[r²SCAN+rVV10] Au2CsLiS2 in Cmme, No. 67: unit cell volume (24 atoms) = 600.2 Å³
[r²SCAN+U] Ag2CaCl8Pu in P2/m, No. 10: unit cell volume = 327.4 Å³, number of atoms in the cell = 12